Simulation summary

## orthorhombic CuLaMg (space group Pmma)
r2SCAN results
interband contribution to ε2 at 3 eV: 8.4
interband contribution to ε2 at 5 eV: 5.4

## tetragonal Pt₃Si₄Y₂Zn (space group P-4m2)
r2SCAN results
interband contribution to ε2 at 3 eV: 13
interband contribution to ε2 at 5 eV: 8.2

## HfZrCSe (space group P-6m2)
r2SCAN results
interband contribution to ε2 at 3 eV: 7.7
interband contribution to ε2 at 5 eV: 10

## tetragonal CaIn₆Sn (space group P4/mmm)
r2SCAN results
interband contribution to ε2 at 3 eV: 7.3
interband contribution to ε2 at 5 eV: 2.2

## Sc2Pd7Au3 (space group Fmmm)
r2SCAN results
interband contribution to ε2 at 0.5 eV: 66
interband contribution to ε2 at 0.75 eV: 34
interband contribution to ε2 at 1 eV: 34
interband contribution to ε2 at 1.25 eV: 26
interband contribution to ε2 at 1.5 eV: 25
interband contribution to ε2 at 2 eV: 22

## Fe2Ni3Rh (space group Cmmm)
r2SCAN results
interband contribution to ε2 at 3 eV: 17
interband contribution to ε2 at 5 eV: 5.4

## Li4RhIn (space group P21/m)
r2SCAN results
interband contribution to ε2 at 3 eV: 7.6
interband contribution to ε2 at 5 eV: 2.4

## tetragonal Ir₂Nb₃Rh (space group P4/mmm)
r2SCAN results
interband contribution to ε2 at 0.5 eV: 50
interband contribution to ε2 at 0.75 eV: 29
interband contribution to ε2 at 1 eV: 19
interband contribution to ε2 at 1.25 eV: 11
interband contribution to ε2 at 1.5 eV: 12
interband contribution to ε2 at 2 eV: 29

## CaMg3In4 (space group P4/mmm)
r2SCAN results
interband contribution to ε2 at 0.5 eV: 107
interband contribution to ε2 at 0.75 eV: 83
interband contribution to ε2 at 1 eV: 64
interband contribution to ε2 at 1.25 eV: 29
interband contribution to ε2 at 1.5 eV: 16
interband contribution to ε2 at 2 eV: 11

## orthorhombic Co₃Si₄ (space group Pnma)
r2SCAN results
interband contribution to ε2 at 3 eV: 14
interband contribution to ε2 at 5 eV: 15

## tetragonal B₄CeRu₄ (space group I4₁/acd)
r2SCAN results
interband contribution to ε2 at 0.5 eV: 19
interband contribution to ε2 at 0.75 eV: 29
interband contribution to ε2 at 1 eV: 42
interband contribution to ε2 at 1.25 eV: 51
interband contribution to ε2 at 1.5 eV: 42
interband contribution to ε2 at 2 eV: 31

## tetragonal AgPPt₅ (space group P4/mmm)
r2SCAN results
interband contribution to ε2 at 3 eV: 12
interband contribution to ε2 at 5 eV: 6.4

## rhombohedral CuIr₃ (space group R-3m)
r2SCAN results
interband contribution to ε2 at 0.5 eV: 114
interband contribution to ε2 at 0.75 eV: 108
interband contribution to ε2 at 1 eV: 89
interband contribution to ε2 at 1.25 eV: 59
interband contribution to ε2 at 1.5 eV: 44
interband contribution to ε2 at 2 eV: 29

## Sr2Ni4GeP3 (space group P-4m2)
r2SCAN results
interband contribution to ε2 at 0.5 eV: 55
interband contribution to ε2 at 0.75 eV: 34
interband contribution to ε2 at 1 eV: 23
interband contribution to ε2 at 1.25 eV: 18
interband contribution to ε2 at 1.5 eV: 11
interband contribution to ε2 at 2 eV: 9.7

## La2Y2CSb2 (space group I4/mmm)
r²SCAN+rVV10 results
interband contribution to ε2 at 3 eV: 9.8
interband contribution to ε2 at 5 eV: 10

## orthorhombic Pt₂Sn (space group Pnma)
r2SCAN results
interband contribution to ε2 at 0.5 eV: 53
interband contribution to ε2 at 0.75 eV: 43
interband contribution to ε2 at 1 eV: 30
interband contribution to ε2 at 1.25 eV: 33
interband contribution to ε2 at 1.5 eV: 28
interband contribution to ε2 at 2 eV: 17

## monoclinic P₃Pd₂Zr₂ (space group C2/m)
r2SCAN results
interband contribution to ε2 at 3 eV: 14
interband contribution to ε2 at 5 eV: 8.3

## trigonal La₂Sr (space group P-3m1)
r2SCAN results
interband contribution to ε2 at 3 eV: 6.5
interband contribution to ε2 at 5 eV: 1.8

## trigonal NTi₆ (space group P-31m)
r2SCAN results
interband contribution to ε2 at 3 eV: 13
interband contribution to ε2 at 5 eV: 6.9

## Rh5Ga2Si (space group Pbam)
r2SCAN results
interband contribution to ε2 at 0.5 eV: 54
interband contribution to ε2 at 0.75 eV: 62
interband contribution to ε2 at 1 eV: 48
interband contribution to ε2 at 1.25 eV: 36
interband contribution to ε2 at 1.5 eV: 34
interband contribution to ε2 at 2 eV: 31

## monoclinic Fe₃Se₄ (space group C2/m)
r2SCAN results
interband contribution to ε2 at 3 eV: 7.5
interband contribution to ε2 at 5 eV: 4.8

## rhombohedral Ag₂Ga₃In (space group R-3m)
r2SCAN results
interband contribution to ε2 at 0.5 eV: 178
interband contribution to ε2 at 0.75 eV: 79
interband contribution to ε2 at 1 eV: 71
interband contribution to ε2 at 1.25 eV: 60
interband contribution to ε2 at 1.5 eV: 40
interband contribution to ε2 at 2 eV: 21

## tetragonal InMgSn₂Sr (space group I-4m2)
r2SCAN results
interband contribution to ε2 at 0.5 eV: 20
interband contribution to ε2 at 0.75 eV: 22
interband contribution to ε2 at 1 eV: 19
interband contribution to ε2 at 1.25 eV: 15
interband contribution to ε2 at 1.5 eV: 20
interband contribution to ε2 at 2 eV: 20

## orthorhombic Cu₅Pt₆Ti (space group Cmmm)
r2SCAN results
interband contribution to ε2 at 3 eV: 17
interband contribution to ε2 at 5 eV: 6.1